formula & symmetry & theory & energy above hull [meV/atom] & cohesive energy [eV/atom] & states at Fermi level [per eV per atom] & unenhanced Sommerfeld coefficient [mJ/(mol K²)] & density [g/cm³] \\
\hline
YPd$_{2}$Cu$_{3}$ & P6/mmm, hexagonal & r2SCAN meta-GGA & 18 & 4.46 & 0.31 & 4.32 & 8.65 \\